First-principles data

## rhombohedral CdInAsS (space group R3m, No. 160)
AFQMC on cohesion (against r²SCAN+rVV10) results
auxiliary-field quantum Monte Carlo correction to the cohesive energy: -0.11 eV per atom